| Crystal | Space group | Method | Hole effective density of states (Nv) at 300 K [per cm³] | Spacing between the uppermost valence band and the next one of like spin [eV] | ΔE to VB top of opposite spin [eV] |
|---|---|---|---|---|---|
| CaCr3O(PO4)3 | P21/m | r2SCAN+U | 5.2e+20 | 0.80 | 0.57 |